{"formula": "CuInTe2(110)/Te(10-10)", "xc": "r2SCAN+rVV10", "W_sep [J m⁻²]": 0.478, "shortest film–substrate distance [Å]": 2.63, "interface dipole potential [eV]": 0.363}
{"formula": "Ta2Nb2Mn", "sg": "I4/mmm", "xc": "DFT (r2SCAN)", "elastic shear modulus [GPa]": 70.7, "elastic modulus [GPa]": 190, "Poisson's ratio": 0.34, "ρ [g/cc]": 12.2, "bulk modulus [GPa]": 203, "A^U": 0.18}
{"formula": "trigonal LuAg3Sc2S6", "sg": "P31m", "xc": "hybrid DFT (HSE06)", "calculated minimum direct energy gap [eV]": 3.01, "calculated SOC-corrected band gap [eV]": 2.57}
{"formula": "trigonal Ba3CeSn2O9", "sg": "P-3m1", "xc": "DFT (r2SCAN)", "conduction-band density-of-states effective mass [mₑ]": 40, "effective density of states in the conduction band at 300 K [per cm³]": 6.4e+21, "energy difference between the first and second conduction bands [eV]": 0.16, "mh [mₑ]": 3.1, "valence band DOS mass [mₑ]": 9.4, "effective density of states in the valence band at 300 K [per cm³]": 7.2e+20}
{"formula": "InSe(0001) (P-6m2)/cubic C(110)", "xc": "r2SCAN+rVV10", "shortest film–substrate distance [Å]": 3.17}
{"formula": "orthorhombic InGaAlSb3", "sg": "Imm2", "case": "magnesium at the aluminum position (Mg_Al), in the growth that favours it most", "xc": "r2SCAN+rVV10 with HSE06 band edges", "defect formation energy ΔHD,q (q = 0, EF = EV) [eV]": 0.71, "defect formation energy ΔHD,q (q = -1, EF = EV) [eV]": 0.73}
{"formula": "Tutton salt Rb2Mg(SeO4)2·6H2O", "xc": "DFT (r2SCAN)", "number of 2p electrons per oxygen atom in filled states": 5.0, "occupied O 2p band center relative to the valence band maximum [eV]": -2.27}
{"formula": "EuNi5As3", "sg": "Cmcm", "case": "(010) surface, ending in half a plane of Ni over 2 Ni and 3 As", "xc": "DFT (r2SCAN)", "directionally averaged tensile surface stress [N/m]": -0.2}
{"formula": "TiRhSi2", "sg": "Pnma", "xc": "DFT (r2SCAN)", "resistivity–mean free path product along the worst axis [×10⁻¹⁶ Ω m²]": 47.1}
{"formula": "cubic NCl", "sg": "F-43m", "xc": "rev-vdW-DF2", "density of electronic states g(E) within roughly 0.2 eV on either side of the Fermi level [states/eV per atom]": 1.004, "average vF [10⁵ m/s]": 3.483, "energy per atom referenced to the P-1 structure [meV per atom]": 2550}
{"formula": "tetragonal HfZrMo2Ge2", "sg": "I4mm", "xc": "DFT (PBEsol)", "mean atomic volume [A^3/atom]": 17.1}
{"formula": "hexagonal TiNbSi", "sg": "P-62m", "xc": "DFT (r2SCAN)", "incompressibility [GPa]": 178}